Sc3In2N5 (C2/m) was studied in PBEsol, where its unit-cell volume equals 235.4 Å³, its number of formula units Z equals 2 and its volume per atom equals 11.77 Å³. Within r2SCANh, Zn2AlO2N (Cmc21) is found to have a unit-cell volume (24 atoms) of 268.8 Å³. Within r2SCAN, ScYSi (I4/mmm) is found to have a unit-cell volume (Z = 4) of 274.9 Å³. alpha-cesium chloride (Pm-3m) was studied in PBEsol, at 300 K with vibrations, on the crystal relaxed again in that, where its unit-cell volume (Z = 1) equals 70.62 Å³. Sn3Ba2O8 (P2_1/m) was studied in r2SCAN0, where its unit-cell volume equals 465.7 Å³ and its number of atoms in the cell equals 26. Sn3GeO8 (C222) was studied in rigid-ion Morse (force field), where its unit-cell volume (24 atoms) equals 298.2 Å³. Within r2SCAN+rVV10, Cu12Sb3AsS16 (Amm2) is found to have a unit-cell volume (Z = 2) of 1203 Å³. TaSn2YN4 (C2/c) was studied in r2SCAN+rVV10, where its unit-cell volume (32 atoms) equals 596.8 Å³. wurtzite AlAs (P63mc) was studied in LDA, where its unit-cell volume equals 89.27 Å³ and its number of atoms in the cell equals 4. AgAu4Ni (P4/mmm) was studied in EAM (force field), where its unit-cell volume equals 95.75 Å³ and its number of formula units Z equals 1. In2Ge2O7 (Fd-3m) was studied in PET-MAD-S 1.6 (machine-learned potential), where its unit-cell volume equals 922.6 Å³ and its number of atoms in the cell equals 88. Within PBE, Ge2SiN4 (P2_1/m) is found to have a unit-cell volume (Z = 2) of 167.9 Å³. Within LDA, SnSc2O2 (I4/mmm) is found to have a unit-cell volume (10 atoms) of 161.1 Å³. ZrTiCu (P4/mmm) was studied in PBEsol, where its unit-cell volume equals 100.5 Å³ and its number of atoms in the cell equals 6. Cr6ZrP4 (P-6m2) was studied in r2SCAN, where its unit-cell volume (11 atoms) equals 136.1 Å³. Within r2SCAN, Mg3Ca3Li2NaSbAs2Te3 (P3m1) is found to have a unit-cell volume (15 atoms) of 399.0 Å³.